Simulation summary

crystal  symmetry  functional  result
Ag2In2Te3Se  C2  PET-MAD-S 1.6+D3(BJ) (machine-learned potential)  volume of the conventional unit cell 508.8 Å³; number of atoms in the cell 16
BeCd7Si8As12P4  P1  B3LYP  cell volume V 755.8 Å³; number of atoms in the cell 32
TiRh7  Fm-3m  DFT (LDA)  unit-cell volume (32 atoms) 426.0 Å³
BaPtH6  R-3m  DFT-r2SCAN  unit cell volume (hexagonal axes, Z = 3) 290.9 Å³; volume per atom 12.12 Å³
Co2Pt3PdNi2  Pmm2  DFT-PBE  volume of the conventional unit cell 107.3 Å³; number of formula units Z 1; volume per atom 13.42 Å³
Be8BC2N  P4/mmm  DFT-r2SCAN  volume of the conventional unit cell 83.04 Å³; number of formula units Z 1
GeSc2SeTe3  R3m  vdW-DF2  unit cell volume (hexagonal axes) 682.8 Å³; number of atoms in the cell 21
ordered AlP0.6As0.2Sb0.2  R3m  PET-OMAD-S (machine-learned potential)  unit cell volume (hexagonal axes) 673.1 Å³; number of atoms in the cell 30
SrTa6O16  Cm  r²SCANh  cell volume V (Z = 2) 588.8 Å³
AuSn2SiAs3  Cm  r²SCAN+rVV10  unit cell volume 347.8 Å³; number of formula units Z 2; volume per atom 24.84 Å³
Ir2Rh  I4/mmm  MACE-MPA-0 (machine-learned potential)  unit cell volume (6 atoms) 85.75 Å³; volume per atom 14.29 Å³
Ga2AlPAs2  I-4m2  PET-OMat-S (machine-learned potential)  cell volume 272.4 Å³; number of formula units Z 2